Calculated properties

[PBEsol] Pd2La3 (R-3): cell volume (hexagonal axes) = 1203 Å³, number of atoms in the cell = 45
[PBEsol] CdCSe3 (R-3c): cell volume (hexagonal axes) = 686.1 Å³, number of formula units Z = 6, volume per atom = 22.87 Å³
[OFR2] PdRb2F3Br (Amm2): cell volume = 306.0 Å³, number of atoms in the cell = 14, volume per atom = 21.86 Å³
[PBE] GeSi7 (Pm): cell volume = 334.2 Å³, number of formula units Z = 2
[r2SCAN+rVV10] Y(NO3)3 (yttrium(III) nitrate) (P21/c): cell volume (52 atoms) = 633.9 Å³
[r2SCAN] HfCeF7 (P21): cell volume (18 atoms) = 305.3 Å³
[PBE] AlCuNi (I4mm): cell volume = 73.11 Å³, number of atoms in the cell = 6
[PBEsol] body-centered cubic gold: cell volume = 34.10 Å³, number of atoms in the cell = 2
[r2SCAN+rVV10] Tl3BS3 (P21/m): cell volume = 345.7 Å³, number of formula units Z = 2
[PBEsol] CaTi2Au3 (P4/mmm): cell volume (6 atoms) = 111.7 Å³, volume per atom = 18.62 Å³
[HSE06] TlNaRb2I4 (P2/m): cell volume = 364.0 Å³, number of formula units Z = 1
[PBEsol, at 300 K with vibrations, on the crystal relaxed again in that] chalcopyrite copper gallium telluride (I-42d): cell volume (16 atoms) = 432.0 Å³, volume per atom = 27.00 Å³